DFT results

- NaBaFeIrO6 (R3, no. 146): r2SCAN+U total spin moment per formula unit 0.00 μB
- MnCo10Ni (Pmm2, no. 25): r2SCAN meta-GGA (remark: doubtful: the result may owe much to the strain of another method's geometry; another spin order may be lower) net moment per formula unit 20.90 μB